compound	method	result
silica(10-10) (P3221) deposited on BiGaO3(010) (Pcca)	r²SCAN+rVV10	shortest interatomic distance across the interface 1.61 angstrom
molybdenum ditelluride (001) (P21/m) deposited on aluminum nitride (0001)A (P63mc)	r²SCAN+rVV10	shortest interatomic distance across the interface 2.04 angstrom; interface dipole 0.110 eV
Fm-3m Co2MnSi(111) on R-3m Bi2GeTe4(0001)	r²SCAN+rVV10	shortest interatomic distance across the interface 2.46 angstrom; interface dipole -1.07 eV
neodymium antimonide (100) (Fm-3m) deposited on aluminum nitride (10-10) (P63mc)	r²SCAN+rVV10	shortest interatomic distance across the interface 2.69 angstrom; interface dipole 0.599 eV
ThGe(100) (Fm-3m) deposited on iron monosilicide (100) (P213)	r²SCAN+rVV10	shortest interatomic distance across the interface 2.36 angstrom; interface dipole -0.73 eV
molybdenum dioxide (010) (P21/c) deposited on SrMg2Bi2(0001) (P-3m1)	r²SCAN+rVV10	shortest interatomic distance across the interface 1.97 angstrom
Fm-3m Co2MnGe(100) on Pbca PdS2(001)	r²SCAN+rVV10	shortest interatomic distance across the interface 2.14 angstrom; interface dipole -0.610 eV
Fm-3m Al(100) on Pnnm PtO2(110)	r²SCAN+rVV10	shortest interatomic distance across the interface 1.73 angstrom; interface dipole -2.95 eV
chromium monoboride (021) (Cmcm) deposited on barium nickelate (10-10) (P63/mmc)	r²SCAN+rVV10	shortest interatomic distance across the interface 1.67 angstrom; interface dipole 2.35 eV
tungsten carbide (10-10) (P-6m2) deposited on Si3Ge(210) (P-4m2) [diamond structure (310)]	r²SCAN+rVV10	shortest interatomic distance across the interface 1.86 angstrom; interface dipole 1.00 eV
RbDyO2(0001) (R-3m) deposited on silicon(111) (Fd-3m), coincidence cell 2	r²SCAN+rVV10	shortest interatomic distance across the interface 3.88 angstrom
Hf3Si2(110) (P4/mbm) deposited on Ba3P2O8(0001) (R-3m)	r²SCAN+rVV10	shortest interatomic distance across the interface 2.01 angstrom; interface dipole 3.90 eV
platinum manganese (101) (P4/mmm) deposited on molybdenum disulfide (0001) (P63/mmc)	r²SCAN+rVV10	shortest interatomic distance across the interface 2.43 angstrom; interface dipole 0.10 eV
vanadium phosphide (10-10) (P63/mmc) deposited on zinc tin antimonide (100) (I-42d)	r²SCAN+rVV10	shortest interatomic distance across the interface 2.38 angstrom; interface dipole 0.502 eV
Ta5B6(111) (Cmmm) deposited on lanthanum fluoride selenide (10-10) (P63/mmc)	r²SCAN+rVV10	shortest interatomic distance across the interface 1.99 angstrom; interface dipole 0.70 eV
magnesium aluminate (100) (Fd-3m) deposited on CaCd2Sb2(0001) (P-3m1)	r²SCAN+rVV10	shortest interatomic distance across the interface 2.17 angstrom
cobalt disilicide (110) (Fm-3m) deposited on indium arsenide (110) (F-43m)	r²SCAN+rVV10	shortest interatomic distance across the interface 2.37 angstrom; interface dipole 0.47 eV
Mg3Nb6O11(01-12) (P-3m1) deposited on InGaSb2(001) (P-4m2) [zincblende (100)]	r²SCAN+rVV10	shortest interatomic distance across the interface 2.11 angstrom
titanium(0001) (P63/mmc) deposited on molybdenum diselenide (0001) (P63/mmc)	r²SCAN+rVV10	shortest interatomic distance across the interface 2.53 angstrom; interface dipole 0.0896 eV
vanadium aluminum carbide (0001) (P63/mmc) deposited on AgLaOS(001) (P4/nmm)	r²SCAN+rVV10	shortest interatomic distance across the interface 2.56 angstrom
Fm-3m TiN(100) on R3m GeTe(11-20)	r²SCAN+rVV10	shortest interatomic distance across the interface 2.82 angstrom; interface dipole -1.48 eV
ScRh3(111) (Pm-3m) deposited on Sb2Te2Se(0001) (R-3m)	r²SCAN+rVV10	shortest interatomic distance across the interface 2.51 angstrom; interface dipole -0.23 eV
cobalt disilicide (111) (Fm-3m) deposited on Ba3P2O8(0001) (R-3m)	r²SCAN+rVV10	shortest interatomic distance across the interface 3.34 angstrom; interface dipole 0.98 eV
Fd-3m LiZn(110) on I41/amd TiO2(101)	r²SCAN+rVV10	shortest interatomic distance across the interface 1.91 angstrom; interface dipole -1.09 eV
tantalum nitride (11-20) (P-62m) deposited on magnesium oxide (100) (Fm-3m)	r²SCAN+rVV10	shortest interatomic distance across the interface 2.07 angstrom
ruthenium dioxide (110) (P42/mnm) deposited on zirconium silicate (100) (I41/amd)	r²SCAN+rVV10	shortest interatomic distance across the interface 2.18 angstrom; interface dipole -0.28 eV
LuPd(111) (Pm-3m) deposited on calcium chloride (010) (Pnnm)	r²SCAN+rVV10	shortest interatomic distance across the interface 2.60 angstrom; interface dipole -0.555 eV
LuNiSb(110) (F-43m) deposited on cuprous oxide (110) (Pn-3m)	r²SCAN+rVV10	shortest interatomic distance across the interface 2.12 angstrom; interface dipole 0.311 eV
vanadium(100) (Im-3m) deposited on indium(I) bromide (010) (Cmcm)	r²SCAN+rVV10	shortest interatomic distance across the interface 2.45 angstrom; interface dipole 0.00219 eV
Fm-3m Co2MnGe(110) on Fm-3m Rb2Se(110)	r²SCAN+rVV10	shortest interatomic distance across the interface 2.45 angstrom; interface dipole 3.06 eV
aluminum carbide (0001) (R-3m) deposited on germanium(100) (Fd-3m)	r²SCAN+rVV10	shortest interatomic distance across the interface 2.23 angstrom; interface dipole -1.11 eV
zirconium monotelluride (10-10) (P-6m2) deposited on strontium pyrotantalate (010) (Cmcm)	r²SCAN+rVV10	shortest interatomic distance across the interface 3.43 angstrom; interface dipole 0.05 eV